Calculated properties

ZrNiIrSn (F4̄3m, cubic) by r2SCAN meta-GGA => DOS at EF with SOC 0.74 per eV per atom
La2HfPt3Ge4 (P-4m2) by r2SCAN meta-GGA => DOS at EF with SOC 0.40 per eV per atom
Y5Ir19P12 (P-62m) by r2SCAN meta-GGA => DOS at EF with SOC 0.35 per eV per atom, cohesive energy Ec including the spin-orbit interaction 5.93 eV per atom
MnAuI6 (C2/m) by r²SCAN+U+rVV10 => DOS at EF with SOC 0.49 per eV per atom
PtCuAuZn (Pmmm, orthorhombic) by r2SCAN meta-GGA => DOS at EF with SOC 0.20 per eV per atom
Ag₂CuSb (P4/mmm, tetragonal) by r2SCAN meta-GGA => DOS at EF with SOC 0.27 per eV per atom
ordered Hg₀.₈Zn₀.₂Te (R3m, rhombohedral) by r²SCAN+rVV10 => DOS at EF with SOC 0.00 per eV per atom
K₂CrNpTe₄ (P2/m, monoclinic) by r²SCAN+rVV10 => DOS at EF with SOC 0.26 per eV per atom